Calculated properties

AgBi(SeO4)2 [I-4] by DFT-r2SCAN → peak center of the strongest Raman line 804 cm⁻¹, integrated intensity of the strongest Raman line as a percentage of the total 41, Raman efficiency dS/dΩ of the most intense line 1600 ×10⁻⁹ per cm per sr, Raman scattering efficiency dS/dΩ summed over all modes 3900 ×10⁻⁹ per cm per sr, average electronic dielectric constant 4.60
MgBe2N2(0001) surface [P-3m1], Be-terminated, with N beneath, from the bulk band edges by DFT-HSE06 → surface ionization potential (IP) 5.04 eV
NaMnBr3 [Ama2] by r2SCAN+U+rVV10 → magnetization M 0.00 μ_B/atom
CaYPt4Si4(001) surface [P4mm], terminated by a half-occupied layer of Ca, with Pt beneath and, on the other side, terminated by a half-occupied layer of Ca, with Si beneath by DFT-r2SCAN → mean surface excess energy per unit area 1.43 J/m2, tensile surface stress averaged over both faces and all in-plane directions 0.0 N/m
Ca(SH)Br [P63mc] by r2SCAN+rVV10 → enthalpy of formation -1.52 eV atom⁻¹
NOF3 (trifluoroamine oxide) [R3m] by HSE06+D3 → theoretical direct band gap 8.44 eV, crystallographic density Dx 1.71 g cm⁻³, E_compound − E_competing phases 5 meV atom⁻¹
EuIr2Si2 [I4/mmm] by r2SCAN+rVV10, corrected for spin-orbit coupling → enthalpy of formation -1.04 eV atom⁻¹
ZnO [F-43m] by r2SCAN, Reuss's bound at 300 K → Reuss bulk modulus KR at 300 K (r2SCAN) 146.0 GPa; vs experimental value: ZnO (P63mc): bulk modulus = 144.7 GPa (optical interferometry)
La2Ru2Ge2C [C2/m] by DFT-r2SCAN → G 47.3 GPa, Young modulus 122 GPa, Poisson ratio 0.29, crystallographic density Dx 7.64 g cm⁻³, bulk modulus −V(∂P/∂V) 95.3 GPa, universal elastic anisotropy (AU) 1.5
Th(NO3)2(OH)2·2H2O [C2/c], electrons as charge carriers by r2SCAN + SOC (remark: The electrons are so heavy that they may hop rather than move in bands, which the calculation assumes) → highest power factor normalised by the relaxation time at 300 K 6.0 ×10¹⁰ W/(m K² s), highest power factor normalised by the relaxation time at 600 K 7.3 ×10¹⁰ W/(m K² s), highest power factor normalised by the relaxation time at 900 K 7.4 ×10¹⁰ W/(m K² s)
K2Li4UO6 [P-3m1] by DFT-r2SCAN → enthalpy of formation -2.31 eV atom⁻¹
Sr3Ti2O5F4 [I4/mmm] by r2SCAN + SOC → energy separation of the spin-split valence bands 0.00 meV, valence-band spin-splitting strength αv 0.00 eV Å, spin splitting of the conduction band 0.00 meV, linear spin-splitting coefficient of the conduction band 0.00 eV Å
In2AlMoO6 [R3] by r2SCAN+U → In 5s orbital occupancy per atom 0.6, VBM-referenced center of mass of the occupied In 5s partial DOS -6.05 eV, In 5p orbital occupancy per atom 0.7, VBM-referenced center of mass of the occupied In 5p partial DOS -4.43 eV, Al 3p orbital occupancy per atom 0.6, VBM-referenced center of mass of the occupied Al 3p partial DOS -4.91 eV
TaNbV2Ni12 [Fmm2] by DFT-r2SCAN → crystallographic density Dx 9.760 g cm⁻³, average nearest-neighbor distance ⟨dNN⟩ 2.460 angstrom, length of lattice vector a 8.283 angstrom, unit cell dimension b 10.02 angstrom, c 8.853 angstrom, average distance d_avg from Ta to the 12 nearest atoms 2.557 angstrom
SrCa2ZnSe4 [Cmcm] by r2SCAN+rVV10 shifted to the HSE06 gap → direct absorption onset at α = 1 μm⁻¹ 3.01 eV, theoretical blueshift of the absorption onset from the bandgap 0.30 eV, direct absorption onset at α = 10 μm⁻¹ 3.92 eV, α_direct at λ = 589 nm 0.00 per μm, maximum theoretical PV efficiency for a 0.5-micrometer-thick absorber (direct absorption only) 4.3 %
Cu3TaTe3S [R3m] by HSEsol → static εr 7.5